[r2SCAN+rVV10] Pt₂MoSe₄STe (P1): alloy formation enthalpy from the Cm parent compounds MoPt₂Se₅Te and MoPt₂S₅Te = -0.679 meV per atom